Computed values

Formula	Space group	Theory	Result
Sc4InGaAl2O12	No. 146	MACE-MPA-0+D3(BJ) (machine-learned potential)	unit cell volume (hexagonal axes, 60 atoms) 641.8 Å³; volume per atom 10.70 Å³
SrSc2TiO6	R32	rigid-ion Morse (force field)	unit cell volume (hexagonal axes, 30 atoms) 383.2 Å³
InGeSiP	Cc	r²SCAN+rVV10	unit cell volume 365.9 Å³; number of formula units Z 4; volume per atom 22.87 Å³
LaMn2Si2	No. 139	PET-OMat-S (machine-learned potential)	unit cell volume (10 atoms) 170.6 Å³